According to HSE06+SOC, electron transport in strontium nitrate (Pa3̄) (remark: The electrons are so heavy that they may hop rather than move in bands, which the calculation assumes) has a thermoelectric power at room temperature and a carrier density of 1e+18 cm⁻³ of -820 μV/K, a thermoelectric power at room temperature and a carrier density of 1e+19 cm⁻³ of -621 μV/K, a thermoelectric power at room temperature and a carrier density of 1e+20 cm⁻³ of -422 μV/K and a thermoelectric power at room temperature and a carrier density of 1e+21 cm⁻³ of -221 μV/K. At the HSE06+SOC level, electron transport in SrBi₂O₆ (P6₃/mcm) shows a thermoelectric power at room temperature and a carrier density of 1e+18 cm⁻³ of -387 μV/K, a thermoelectric power at room temperature and a carrier density of 1e+19 cm⁻³ of -197 μV/K and a thermoelectric power at room temperature and a carrier density of 1e+20 cm⁻³ of -62 μV/K. According to r2SCAN+SOC, mobile holes (h⁺) in Sr₄HfTi₃O₁₂ (Cmmm) has a thermoelectric power at room temperature and a carrier density of 1e+18 cm⁻³ of 722 μV/K, a thermoelectric power at room temperature and a carrier density of 1e+19 cm⁻³ of 524 μV/K, a thermoelectric power at room temperature and a carrier density of 1e+20 cm⁻³ of 328 μV/K and a thermoelectric power at room temperature and a carrier density of 1e+21 cm⁻³ of 149 μV/K. According to r2SCAN+SOC, electron transport in rutile-type calcium chloride has a thermoelectric power at room temperature and a carrier density of 1e+18 cm⁻³ of -490 μV/K, a thermoelectric power at room temperature and a carrier density of 1e+19 cm⁻³ of -294 μV/K, a thermoelectric power at room temperature and a carrier density of 1e+20 cm⁻³ of -124 μV/K and a thermoelectric power at room temperature and a carrier density of 1e+21 cm⁻³ of -62 μV/K. At the HSE06+SOC level, electron transport in lithium orthogermanate (Cmcm) shows a thermoelectric power at room temperature and a carrier density of 1e+18 cm⁻³ of -421 μV/K, a thermoelectric power at room temperature and a carrier density of 1e+19 cm⁻³ of -229 μV/K and a thermoelectric power at room temperature and a carrier density of 1e+20 cm⁻³ of -78 μV/K. At the r2SCAN+SOC level, mobile holes (h⁺) in CaPdP₂O₇ (Imma) (remark: The undoped crystal's own electrons and holes change the coefficient by 10 μV/K or more up to 10¹⁸ per cm³ at 600 K and up to 10¹⁹ at 900 K, and the second set's often at heavier doping and lower temperature too. Those values hang on the gap, and on giving electrons and holes the same relaxation time. r2SCAN usually makes a gap too narrow. HSE06 gives these bands a gap of 2.38 eV) shows a thermoelectric power at room temperature and a carrier density of 1e+18 cm⁻³ of 670 μV/K, a thermoelectric power at room temperature and a carrier density of 1e+19 cm⁻³ of 471 μV/K, a thermoelectric power at room temperature and a carrier density of 1e+20 cm⁻³ of 271 μV/K and a thermoelectric power at room temperature and a carrier density of 1e+21 cm⁻³ of 55 μV/K. At the r2SCAN+SOC level, electron transport in K₃BP₂ (C2/c) shows a thermoelectric power at room temperature and a carrier density of 1e+18 cm⁻³ of -532 μV/K, a thermoelectric power at room temperature and a carrier density of 1e+19 cm⁻³ of -335 μV/K, a thermoelectric power at room temperature and a carrier density of 1e+20 cm⁻³ of -154 μV/K and a thermoelectric power at room temperature and a carrier density of 1e+21 cm⁻³ of -48 μV/K. According to r2SCAN+SOC, electron transport in double perovskite LiBa₂ReO₆ (Fm3̄m) has a thermoelectric power at room temperature and a carrier density of 1e+18 cm⁻³ of -609 μV/K, a thermoelectric power at room temperature and a carrier density of 1e+19 cm⁻³ of -411 μV/K, a thermoelectric power at room temperature and a carrier density of 1e+20 cm⁻³ of -220 μV/K and a thermoelectric power at room temperature and a carrier density of 1e+21 cm⁻³ of -74 μV/K.